PBEsol+DMFT predicts that Ni2Ga2Sn (P-3m1) has a Sommerfeld parameter γ of 3.270 mJ/(mol K²).